Within GGA-PBEsol, Ba2MgB2O6 in R-3m is found to have a volume of the conventional unit cell (hexagonal axes) of 403.0 Å³ and a number of atoms in the cell of 33.
Ti3RuPd4 in P4/mmm was studied in HSE, where its volume of the conventional unit cell equals 119.5 Å³ and its number of formula units Z equals 1.
C20H10La2O18 in P-1 was studied in r2SCAN+rVV10, where its volume of the conventional unit cell (50 atoms) equals 538.5 Å³.
Within GGA-PBEsol, Be3HgS4 (beryllium mercury sulfide) in P-43m is found to have a volume of the conventional unit cell of 133.1 Å³ and a number of atoms in the cell of 8.